{"compound": "Pd2AlCu", "space_group": "Pmma, #51", "system": "4/4 superlattice", "method": "HSE", "calculated electronic band gap [eV]": 0.00}